Simulation summary

LiSi2P5 (C2/m)
functional: r2SCAN+rVV10
energy above competing phases: 37 meV/atom

antiperovskite Sc3InC (Pm-3m)
functional: DFT (PBEsol)
theoretical band gap: 0.00 eV

brucite (MgH2O2), 2D form, 3 monolayers
functional: DFT-LDA
cleavage energy: 0.70 J/m2

Be3Mn2O5 (Cmc21)
functional: r2SCAN+U+rVV10
largest atomic moment: 4.00 μB
magnetisation: 0.00 T
lead of parallel spins over the best other order: -89 meV per magnetic atom

ordered Sc0.5Al0.5N (R3m)
functional: DFT (PBEsol)
volume: 12.4 Å³/atom

Pb(OH)2 (Pna21)
functional: DD-r2SCANH with spin-orbit coupling
theoretical band gap: 5.52 eV

VOBr (Pmmn), double counting: following, kelvin: 600
functional: PBEsol+DMFT at 600 K, paramagnetic
gap of the paramagnet by DMFT: 1.0 eV
paramagnet's largest lasting local moment along one axis by DMFT: 2.0 μB
largest instantaneous local moment along one axis by DMFT: 2.19 μB

RbNaCrO4 (Cc)
functional: r2SCAN meta-GGA
volume: 18.5 Å³/atom